{"compound": "monoclinic Y(SeO₃)F", "space_group": "P2₁/m, No. 11", "system": "electrons", "method": "HSE06 + spin-orbit coupling", "S (600 K, doping 1e+18 cm⁻³) [μV/K]": -679, "S (600 K, doping 1e+19 cm⁻³) [μV/K]": -480, "S (600 K, doping 1e+20 cm⁻³) [μV/K]": -286, "S (600 K, doping 1e+21 cm⁻³) [μV/K]": -116}
{"compound": "rhombohedral Sr₃InRhO₆", "space_group": "R3̄c, No. 167", "system": "La substitutional on Sr, at the allowed chemical potentials that minimize its formation energy", "method": "r²SCAN with HSE06 band edges", "remark": "further charges may be stable", "E_form at the VBM (q = +1) [eV]": -1.16, "E_form at the VBM (q = 0) [eV]": 1.27, "E_form at the VBM (q = -1) [eV]": 5.23}